DFT results

CsNaPdP2 [Cmcm] by HSE06 => theoretical band gap E_g 1.39 eV
rhombohedral Li₄MgNi₃O₈ [R3̄m] by r²SCAN (remark: the magnetic order is undecided) => net magnetization 0.12 μ_B/atom
RbMgHF2 [Pmma] by r2SCAN+rVV10 => density 3.71 g cm⁻³, energy relative to the most stable decomposition products 17 meV per atom, E_coh 3.85 eV/atom
cubic Ba₂LuBiO₆ [Fm3̄m] by r²SCAN => net magnetization 0.00 μ_B/atom
monoclinic LaCo₃O₆ [C2/m], temperature: 300 by r2SCAN+U => maximum directional κ_L at 300 K from the r2SCAN+U phonon Boltzmann transport equation 45.83 W/m·K, average κ_L at 300 K without isotope scattering (r2SCAN+U, phonon BTE) 31.63 W/m·K, four-phonon scattering fraction for heat-carrying modes at 300 K from the Boltzmann transport equation with r2SCAN+U 3 %, r2SCAN+U BTE phonon MFP at 50% thermal conductivity accumulation at 300 K 36.5 nm
orthorhombic CsPb₂I₅ [Cmmm] by r2SCAN+rVV10 => density 5.30 g cm⁻³, E_coh 2.74 eV/atom
Nb2Be2Al [Fdd2] by PBEsol with the coupling to phonons => electronic specific heat coefficient γ 8.01 mJ/(mol K²)
hexagonal MoSeTe [P6̄m2], tungsten replacing molybdenum (WMo) (next to 6 Se), 1 of 8 replaced by LDA (remark: doubtful: it includes the strain energy of another functional's geometry) => substitutional energy 0.36 eV
La3BiSe3 [C2] by HSE06 => theoretical E_g^dir 0.78 eV
hexagonal Sr₃Mg₃CuHg₂ [P6̄2m] by r²SCAN => E_f -0.29 eV/atom
orthorhombic AgO [Cccm] by r2SCAN, for the best-conducting or the mean polarisation (remark: above a zero of ε1 at 2.03 eV that is too damped to count) => first plasmon energy E_p (best-conducting or mean polarisation) 3.65 eV
GdIr3BeB [P63/mmc] by r²SCAN => G 128 GPa, E-modulus 324 GPa
rock-salt EuS by r2SCAN+rVV10 => theoretical band gap E_g 0.00 eV; vs measured: band gap = 1.65 eV
rhombohedral MnSb₂Te₄ [R3̄m] by r2SCAN+rVV10 => density 6.29 g cm⁻³, energy relative to the most stable decomposition products 4 meV per atom, E_coh 2.97 eV/atom
monoclinic Ca₃SbH(BH₄)₂ [P2₁] by HSE06 => theoretical E_g^dir 2.69 eV, theoretical energy gap including spin-orbit interaction 2.54 eV
monoclinic Ca₂CoVO₆ [Cm] by PBE+U => cell volume per atom 12.2 Å3/atom
tetragonal AgAl₂PSe₂ [I4̄m2] by r2SCAN+rVV10 => cell volume per atom 22.9 Å3/atom
orthorhombic GeSiO₄ [C222₁] by PBEsol => highest Gamma-point phonon wavenumber of the calculated cell 1089 cm⁻¹
GeSSe, 2D sheet, bilayer, 180° twist, S on top of Ge by PET-OMat-S+D3(BJ) (machine-learned potential) => adhesion energy between the two layers 0.328 J/m2
Y2BiI [R-3m] by r²SCAN => cell volume per atom 32.0 Å3/atom
tetragonal SnSi₇ [P4̄m2] by GFN1-xTB (tight binding) => cell volume per atom 23.0 Å3/atom
monoclinic Co₂SeS₃ [Pm], double counting: fixed, kelvin: 600 by PBEsol+DMFT at 600 K with a fixed double counting => magnetic-ion character at the poorer band edge in DMFT, set to 0 if gapless or if a wide band determines the gap 0.0 %
HfSiC2 [P-4m2], +2% biaxial strain in the (001) plane, other dimensions held by r²SCAN => total energy per atom referenced to zero strain 12.31 meV per atom, direction-averaged in-plane stress σ_ip (positive for tension) 7.314 GPa
3R-MoS2 [R3m], sheet, 1 layer by LDA => cleaving energy 0.21 J/m2
trigonal TiSSe [P3m1], 2D sheet, 2L by PBE+D3(BJ) => cleaving energy 0.56 J/m2
orthorhombic Sc₂BeGeSi [Cmmm] by r²SCAN => density 3.98 g cm⁻³, E_coh 4.69 eV/atom, DOS(E_F) 0.28 per eV per atom
trigonal RbBe₂F₅ [P321] by r²SCAN => density 2.86 g cm⁻³, energy relative to the most stable decomposition products -7 meV per atom, E_coh 5.02 eV/atom
CuBr-IV [P4/nmm] by r2SCAN+rVV10 => E_f -0.30 eV/atom; vs measured: CuBr (F-43m): formation enthalpy = -0.5421 eV/atom (298 K)
monoclinic SiCl₃ [C2/m] by r2SCAN+D4 => density 1.92 g cm⁻³, energy relative to the most stable decomposition products 26 meV per atom
PtCu4Al2 [I4/mmm] by r²SCAN => hyperbolic bandwidth 0.00 eV, C* value in CIELAB colour space 16, color coordinate L* 84, color coordinate a* 5, color coordinate b* 15, lowest plasma energy E_p over electric-field directions 6.46 eV
Ta2TiC3 [Immm] by PBEsol => cell volume per atom 10.6 Å3/atom
cubic NbZn₂ [Fd3̄m], at the lattice parameters of ZrZn₂ by r²SCAN => dimensionless electron–phonon coupling λ_el-ph 0.425, 300 K electron mean free path 4.747 nm